DFT (r2SCAN) predicts that Cd4TeSe3 (Pmm2, #25) has a band gap's slope at 300 K (by thermal expansion) of -0.02 meV/K, a band gap's zero point shift (by thermal expansion) of -7 meV and a band gap's shift at 300 K (by thermal expansion) of -7 meV.

DFT (r2SCAN) gives La2Zn3In2 (C2/m, #12) a reflectance (450 nm) of 54 %, a reflectance (550 nm) of 59 %, a reflectance (633 nm) of 58 % and a reflectance (650 nm) of 57 %.

DFT (r2SCAN) predicts that Ni9Sn2Ge (P4/mmm, #123) has a states at the Fermi level per eV per atom of its element (Ni 3d) of 0.59, a states at the Fermi level per eV per atom of its element (Sn 5s) of 0.006, a states at the Fermi level per eV per atom of its element (Sn 5p) of 0.066, a states at the Fermi level per eV per atom of its element (Ge 4s) of 0.001 and a states at the Fermi level per eV per atom of its element (Ge 4p) of 0.066.

revTPSS predicts that Ni3S4 (C2/m, #12) (using the Ni3Se4 cell parameters) has a calculated band gap of 0.00 eV.

DFT (r2SCAN) predicts that Ba3HfZr2O9 (P-3m1, #164) has an elastic constant (C11) of 299 GPa, an elastic constant (C12) of 94.8 GPa, an elastic constant (C13) of 104 GPa, an elastic constant (C33) of 291 GPa, an elastic constant (C44) of 111 GPa and an elastic constant (C14) of -12.4 GPa.

DFT (r2SCAN) predicts that LaIr2GeAs (P4/nmm, #129) has an interband ε2 (3 eV) of 12 and an interband ε2 (5 eV) of 11.

hybrid DFT (HSE06) predicts that Ag(HF2)2 (Fddd) has a calculated band gap of 3.13 eV.

r2SCAN+DMFT at 600 K, paramagnetic gives IrV2O6 (P321, #150) (double counting: following, bands: r2scan, kelvin: 600) a paramagnet's gap by DMFT of 0.0 eV, a paramagnet's largest lasting local moment along one axis by DMFT of 0.86 μB and a largest instantaneous local moment along one axis by DMFT of 1.60 μB.

DFT (r2SCAN) gives Hf2TiGa (P4/mmm, #123) a nearest neighbours (Hf–Ga) of 2.96 Å and a nearest neighbours (Hf–Ti) of 2.96 Å.

r2SCAN with the coupling to phonons predicts that Ti2VC3 (Immm, #71) has a Sommerfeld coefficient γ in r2SCAN, with any correction for spin-orbit coupling of 7.41 mJ/(mol K²).

r2SCAN+rVV10 predicts that PbGeS3 (P21/c, #14) has a layer thickness between outermost nuclei of 7.26 Å, a layer spacing in the crystal of 6.99 Å and a shortest contact between layers of 3.45 Å.

DFT (r2SCAN) predicts that Ba2PtAu2 (C2/m, #12) has a states at the Fermi level per eV per atom of its element (Ba 5d) of 0.43, a states at the Fermi level per eV per atom of its element (Pt 5d) of 0.19 and a states at the Fermi level per eV per atom of its element (Au 5d) of 0.055.

r2SCAN+rVV10 with HSE06 band edges gives the Re(10-10)–monolayer h-BN interface an electron barrier of 2.40 eV and a hole barrier of 3.221 eV.

DFT (r2SCAN) predicts that a (10-10) slab of TiP-type HfP (terminated by P (out of Hf2P) over 2 Hf (out of Hf2P) and 2 P) has a surface energy of 1.45 J/m2.

PET-OMat-S (machine-learned potential) gives InGa3N3As (Cm, #8) (+2% (010) biaxial strain) (remark: without LO-TO splitting) a highest zone-center phonon frequency of 551 cm-1.

DFT (r2SCAN) gives Nb14WPt (Cmmm, #65) a mean Bader basin volume (Nb) of 17.0 Å³, a mean Bader basin volume (W) of 20.3 Å³ and a mean Bader basin volume (Pt) of 22.7 Å³.